At the r2SCAN+rVV10 level, Cs6H2ClF3 in C2/m, No. 12 shows an E_hull of 29 meV atom⁻¹, an atomisation energy per atom of 3.03 eV atom⁻¹ and a ρ of 4.06 g cm⁻³.

According to r2SCAN+rVV10, ordered Mg0.125Cd0.875Te in F-43m, No. 216 has an ε(0) of 9.9.

According to r²SCAN, Ti2NbAl2 intermetallic in Imm2, No. 44 (remark: the magnetic order is undecided) has a magnetic moment per atom of 0.11 μB/atom.

At the r2SCAN+U level, Fe3B7O14 in Cc, No. 9 shows a hydrostatic pressure coefficient of the energy gap of -8.9 meV/GPa, a calculated dE_g/d ln V of 1.25 eV, a calculated derivative of the smallest direct gap with respect to ln V of 1.71 eV, a normalized volume derivative of the magnetic moment, (V/M)(dM/dV) of 0.04 and a bulk modulus (K) of 141 GPa.

According to r2SCAN with HSE06 band edges, V_O in pabstite (BaSnSi3O9) (6k position, fractional coordinates 0.42, 0.28, 0.25, growth optimized for forming this defect) (remark: further charges may be stable) has a formation energy at the VBM for charge state +2 of -2.23 eV, a formation energy at the VBM for charge state +1 of 0.54 eV and a formation energy at the VBM for charge state 0 of 2.91 eV.

According to r²SCAN, Ba2ZnO2Br2 in C2/m, No. 12 has a length of lattice vector a of 11.83 Å, a unit-cell parameter b of 4.251 Å, a unit cell dimension c of 8.203 Å, a ρ of 5.036 g cm⁻³, a mean nearest-neighbour (NN) spacing of 2.448 Å and a cell angle beta (conventional cell) of 121.8 deg.

At the r²SCAN level, SrNi5As3 (strontium nickel arsenide) in Cmcm, No. 63 shows a plasma energy ħω_p of 2.57 eV, a v_F,rms of 2.75 ×10⁵ m/s, a product of resistivity and mean free path of 22.4 ×10⁻¹⁶ Ω m², a min. plasma freq. of 2.09 eV, a ħω_p (max) of 3.06 eV and a product of resistivity and electron mean free path along the most favourable axis of 17.1 ×10⁻¹⁶ Ω m².

At the r²SCAN level, CdZn7Se2Te6 in Pmm2, No. 25 (remark: without LO-TO splitting) shows a highest-frequency Γ mode without LO–TO splitting of 205 cm⁻¹.